Simulation summary

- LaTiCrB$_6$ (#44): r2SCAN magnetic moment 0.00 μB/formula unit